MgLa₂Ca in P4/mmm, #123 by DFT (r2SCAN) -> principal EFG component V_zz at the Ca site 0.41 ×10²¹ V/m², modulus of the calcium nuclear quadrupole coupling e²Qq/h 0.409 MHz, max. NQR freq. (Ca) 0.088 MHz
FrAgF3 in I4/mcm by DFT (r2SCAN) -> principal EFG component V_zz at the Fr site 0.013 ×10²¹ V/m², EFG asymmetry parameter η at the Fr site 0.00, principal EFG component V_zz at the Ag site -9.89 ×10²¹ V/m², EFG asymmetry parameter η at the Ag site 0.31
CuIrNi in Cmcm, #63 by DFT (r2SCAN) -> principal EFG component V_zz at the Ni site -2.14 ×10²¹ V/m², EFG asymmetry parameter η at the Ni site 0.52, modulus of the nickel nuclear quadrupole coupling e²Qq/h 8.39 MHz, max. NQR freq. (Ni) 4.38 MHz, principal EFG component V_zz at the Cu site 1.06 ×10²¹ V/m²
C₁₁H₁₅NO₂ in P2₁, #4 by r²SCAN+rVV10 -> principal EFG component V_zz at the N site -9.84 ×10²¹ V/m², EFG asymmetry parameter η at the N site 0.02, modulus of the nitrogen nuclear quadrupole coupling e²Qq/h 4.86 MHz, max. NQR freq. (N) 3.67 MHz
Gd₃CCl₃ in I4₁32, #214 by DFT (r2SCAN) -> principal EFG component V_zz at the Cl site 2.52 ×10²¹ V/m², EFG asymmetry parameter η at the Cl site 0.46, modulus of the chlorine nuclear quadrupole coupling e²Qq/h 4.98 MHz, max. NQR freq. (Cl) 2.58 MHz
Rb3GeSe3 in C2/m by r²SCAN+rVV10 -> principal EFG component V_zz at the Ge site -3.55 ×10²¹ V/m², EFG asymmetry parameter η at the Ge site 0.04, modulus of the germanium nuclear quadrupole coupling e²Qq/h 16.8 MHz, max. NQR freq. (Ge) 2.80 MHz
Mn2Pt4Cu3 in C2/m by DFT (r2SCAN) -> principal EFG component V_zz at the Mn site 2.28 ×10²¹ V/m², EFG asymmetry parameter η at the Mn site 0.80, modulus of the manganese nuclear quadrupole coupling e²Qq/h 18.2 MHz, max. NQR freq. (Mn) 4.97 MHz
Ir₄Hf₃Sc in Pmmm, #47 by DFT (r2SCAN) -> principal EFG component V_zz at the Sc site 0.45 ×10²¹ V/m², EFG asymmetry parameter η at the Sc site 0.52, modulus of the scandium nuclear quadrupole coupling e²Qq/h 2.42 MHz, max. NQR freq. (Sc) 0.504 MHz